Simulation summary

crystal	space group	theory	result
AgCrP2Se6	C2	r2SCAN+rVV10	elastic constant (C11) 95.6 GPa; elastic constant (C12) 37.8 GPa; elastic constant (C13) 8.0 GPa; elastic constant (C22) 96.9 GPa; elastic constant (C23) 8.9 GPa; elastic constant (C33) 33.0 GPa
alpha-copper pyrophosphate	C2/c	r²SCAN	elastic constant (C11) 90.6 GPa; elastic constant (C12) 46.0 GPa; elastic constant (C13) 62.3 GPa; elastic constant (C22) 277 GPa; elastic constant (C23) 126 GPa; elastic constant (C33) 213 GPa
KAsO2 (potassium arsenite)	Pbcm	r²SCAN	elastic constant (C44) 28.0 GPa; elastic constant (C55) 7.6 GPa; elastic constant (C66) 6.6 GPa
Y3Co2In	P4/mmm	r²SCAN	elastic constant (C11) 128 GPa; elastic constant (C12) 28.6 GPa; elastic constant (C13) 48.6 GPa; elastic constant (C33) 117 GPa; elastic constant (C44) 48.7 GPa; elastic constant (C66) 45.7 GPa
Y5ScSb6	C2/m	r2SCAN+rVV10	elastic constant (C46) 19.8 GPa
V5MoSi2	P-4m2	r²SCAN	elastic constant (C11) 363 GPa; elastic constant (C12) 143 GPa; elastic constant (C13) 150 GPa; elastic constant (C33) 348 GPa; elastic constant (C44) 94.6 GPa; elastic constant (C66) 105 GPa
Tb3Co3Ga	Cmcm	r²SCAN	elastic constant (C11) 143 GPa; elastic constant (C12) 61.9 GPa; elastic constant (C13) 64.2 GPa; elastic constant (C22) 102 GPa; elastic constant (C23) 67.8 GPa; elastic constant (C33) 120 GPa
Ir4Au2B3	Amm2	r²SCAN	elastic constant (C44) 37.4 GPa; elastic constant (C55) 18.4 GPa; elastic constant (C66) 66.5 GPa
yavapaiite-type BaGe(PO4)2	C2/m	r²SCAN	elastic constant (C11) 125 GPa; elastic constant (C12) 68.3 GPa; elastic constant (C13) 26.2 GPa; elastic constant (C22) 270 GPa; elastic constant (C23) 55.5 GPa; elastic constant (C33) 141 GPa
SrAlSiN3	P2_1	r²SCAN	elastic constant (C46) 16.9 GPa
CeSi2	I41/amd	r²SCAN	elastic constant (C11) 116 GPa; elastic constant (C12) 39.0 GPa; elastic constant (C13) 72.0 GPa; elastic constant (C33) 149 GPa; elastic constant (C44) 35.7 GPa; elastic constant (C66) 59.2 GPa
Sc2Al3Ge2	C2/m	r²SCAN	elastic constant (C46) -0.1 GPa